DFT results

| compound | space group | system | theory | net magnetic moment μ [μB/atom] |
|---|---|---|---|---|
| FeWTe2 | P3m1 | - | r2SCAN+rVV10 | 0.00 |
| BaRuOF4 | Pbcm | - | r2SCAN | 0.00 |
| Mo4Fe2C | Fd-3m | - | r2SCAN | 0.60 |
| Ca2RuO4 | Cmce | under 16 GPa pressure | r2SCAN | 0.29 |
| EuAg2Si2 | I4/mmm | -1.6% biaxial strain in the (110) plane | PBEsol+SOC | 1.34 |
| Mn2TiO6 | P42/mnm | - | r2SCAN+U | 0.00 |
| NaNiMnSe3 | P21/m | - | r2SCAN | 0.37 |
| Ag2ScInS4 | Imma | - | HSE06 | 0.00 |
| Mg2ZnO3 | P-3m1 | - | r2SCAN | 0.00 |
| Bi2Fe2O5 | P-3 | - | r2SCAN+U+rVV10 | 0.00 |
| Sr3RuFe2O9 | P-3m1 | - | GAM | 0.75 |
| Ba11Mg8Bi14 | C2/m | - | r2SCAN | 0.00 |
| RbSc2Zr6Ta2O2N9 | P-3m1 | - | r2SCAN | 0.00 |
| ordered CdTe0.75Se0.25 | Pmm2 | - | HSEsol | 0.00 |
| Sc6ZnAs2 | P-62m | - | r2SCAN | 0.69 |
| SrSe3 | P-4 | - | r2SCAN+rVV10 | 0.00 |
| NaLiFe2P2 | P4mm | - | r2SCAN | 0.00 |
| LiYbCu2P2 | P-3m1 | - | r2SCAN | 0.00 |
| Sr2C | P42/mnm | - | r2SCAN+D3 | 0.03 |
| ScW7 | P4/mmm | - | r2SCAN | 0.00 |
| Mg2ZnP2 | P3m1 | - | r2SCAN | 0.00 |
| YbP | Fm-3m | - | vdW-DF2 | 0.00 |
| BaFeTe3 | P42/m | - | r2SCAN | 0.00 |
| Ba4AuAsS3 | P63/mmc | - | r2SCAN | 0.00 |